compound & space group & functional & formation energy from the elements [eV per atom] \\
\hline
LiCaF₃ & Pm3̄m & PET-MAD-S 1.6 (machine-learned potential) & -3.69 \\